formula & symmetry & theory & result \\
\hline
tetragonal WTaMnO6 & P42nm, no. 102 & r²SCAN+U & absolute local spin moment on Mn including SOC 4.13 μ_B; absolute local spin moment on W including SOC 0.45 μ_B \\
cubic V4GaTe8 & F-43m, no. 216 & r²SCAN+rVV10 & absolute local spin moment on Te including SOC 0.13 μ_B; total spin mag. moment incl. SO coupling 7.08 μB per formula unit \\
tetragonal Ga3Pt4CoY2 & P-4m2, no. 115 & r2SCAN & absolute local spin moment on Co including SOC 2.00 μ_B \\
Na2InPuF8 & Pmmm & r2SCAN & absolute local spin moment on Pu including SOC 4.29 μ_B; total spin mag. moment incl. SO coupling 4.85 μB per formula unit \\
Hf2FeAl3 & P63/mmc & r2SCAN & absolute local spin moment on Fe including SOC 2.42 μ_B \\
monoclinic RuBi2CaO6 & C2, no. 5 & r2SCAN & absolute local spin moment on Ru including SOC 1.09 μ_B \\
orthorhombic Rh5CoW2 & Amm2, no. 38 & r2SCAN & absolute local spin moment on W including SOC 0.15 μ_B; absolute local spin moment on Co including SOC 1.66 μ_B; absolute local spin moment on Rh including SOC 0.13 μ_B; total spin mag. moment incl. SO coupling 1.73 μB per formula unit \\
rhombohedral Pu3TlBr8 & R-3m, no. 166 & r²SCAN+U & absolute local spin moment on Pu including SOC 5.17 μ_B; total spin mag. moment incl. SO coupling 16.59 μB per formula unit \\
monoclinic C12H8CuI2N2O4 & P21/c, no. 14 & r²SCAN+rVV10 & absolute local spin moment on Cu including SOC 0.64 μ_B \\
orthorhombic MnCd3Te4 & Pmm2, no. 25 & r²SCAN+rVV10 & absolute local spin moment on Mn including SOC 4.36 μ_B \\
K3CeU3S8 & R-3m & r²SCAN+rVV10 & absolute local spin moment on Ce including SOC 0.98 μ_B; absolute local spin moment on U including SOC 2.22 μ_B; total spin mag. moment incl. SO coupling 8.65 μB per formula unit \\
rhombohedral FeAg2TeO6 & R-3, no. 148 & r²SCAN+U & absolute local spin moment on Ag including SOC 0.22 μ_B; absolute local spin moment on Fe including SOC 4.03 μ_B; absolute local spin moment on O including SOC 0.19 μ_B; total spin mag. moment incl. SO coupling 5.98 μB per formula unit \\